DFT results

formula; space group; system; functional; remark; result
Cs3 Pm1 Pr2 S6; No. 12; missing Pr atom; r²SCAN+rVV10 with HSE06 band edges; further charges may be stable; emission linewidth at room temperature for electron capture by the -2 charge state 0.41 eV
Ga3 Os1; No. 136; Sn dopant on a Ga site, Wyckoff position 8j (0.35, 0.35, 0.27); r²SCAN with HSE06 band edges; further charges may be stable; PL band width W(300 K) for hole capture by the -1 state 0.32 eV
C4 Ca1 Mg3 O12; No. 155; interstitial Mg; r²SCAN with HSE06 band edges; further charges may be stable; PL band width W(300 K) for hole capture by the +1 state 1.18 eV
magnesium tellurite molybdate; No. 18; interstitial H atom; r²SCAN+rVV10 with HSE06 band edges; -; PL band width W(300 K) for hole capture by the 0 state 0.71 eV
zeta-niobia; -; missing O atom, at (0.11, 0.45, 0.97), Wyckoff 8f; HSE06; further charges may be stable; PL band width W(300 K) for hole capture by the +1 state 0.70 eV
TbTaO4; C2/c; F on O's site, site 8f at 0.16 0.29 0.66; r²SCAN with HSE06 band edges; -; PL band width W(300 K) for hole capture by the 0 state 0.69 eV
wolframite-type MgMoO4; P2/c; interstitial H; r²SCAN with HSE06 band edges; further charges may be stable; PL band width W(300 K) for hole capture by the 0 state 0.65 eV
beta-beryllia; -; Co dopant on a Be site; r²SCAN with HSE06 band edges; -; PL band width W(300 K) for hole capture by the -1 state 0.83 eV
B1 Ba3 O3 P1; No. 194; missing B atom; r²SCAN with HSE06 band edges; further charges may be stable; emission linewidth at room temperature for electron capture by the -2 charge state 0.46 eV
cristobalite-type boron orthophosphate; -; C dopant on an O site; r²SCAN with HSE06 band edges; -; PL band width W(300 K) for hole capture by the -1 state 0.88 eV
gallium(III) arsenide; -; interstitial Ru atom; r²SCAN with HSE06 band edges; -; emission linewidth at room temperature for electron capture by the +2 charge state 0.22 eV
rutile titania; No. 136; F dopant on an O site; DD-RSH-CAM; further charges may be stable; PL band width W(300 K) for hole capture by the 0 state 0.76 eV
Ca3B2N4; Pnnm; C on N's site, site 4g at 0.08 0.75 0; r²SCAN with HSE06 band edges; -; emission linewidth at room temperature for electron capture by the 0 charge state 0.59 eV
B-tantalum(V) oxide; -; As dopant on a Ta site; HSE06; -; emission linewidth at room temperature for electron capture by the +1 charge state 0.79 eV
Ca5 O6 Sr1; No. 12; interstitial O; r²SCAN with HSE06 band edges; -; PL band width W(300 K) for hole capture by the -2 state 0.68 eV
yttrium vanadate; No. 63; Zr dopant on an Y site; r²SCAN with HSE06 band edges; further charges may be stable; PL band width W(300 K) for hole capture by the 0 state 0.75 eV
Cd2GeP4; Pnma; O on P's site, site 4c at 0.1 0.25 0.96; r²SCAN with HSE06 band edges; -; PL band width W(300 K) for hole capture by the 0 state 0.28 eV
BaAu2O4; I41/a; C on O's site; r²SCAN with HSE06 band edges; further charges may be stable; PL band width W(300 K) for hole capture by the -1 state 0.36 eV
O6 Sb1 Sr2 Y1; No. 14; F dopant on an O site, atomic position 4e: 0.19, 0.02, 0.27; r²SCAN with HSE06 band edges; -; PL band width W(300 K) for hole capture by the -1 state 0.75 eV
O16 Sn7 Ti1; No. 71; interstitial O; r²SCAN with HSE06 band edges; further charges may be stable; PL band width W(300 K) for hole capture by the -2 state 0.72 eV
olivine-type Mg2SiS4; -; interstitial Si; r²SCAN with HSE06 band edges; -; emission linewidth at room temperature for electron capture by the +1 charge state 0.45 eV
Ge3N4; P31c; interstitial Ge; r²SCAN with HSE06 band edges; -; PL band width W(300 K) for hole capture by the +1 state 0.58 eV
MgBeS2; I-42d; Be on Mg's site; r²SCAN with HSE06 band edges; -; emission linewidth at room temperature for electron capture by the +1 charge state 0.62 eV
rock-salt barium monotelluride; -; Na dopant on a Ba site; r²SCAN+rVV10 with HSE06 band edges; further charges may be stable; emission linewidth at room temperature for electron capture by the 0 charge state 0.29 eV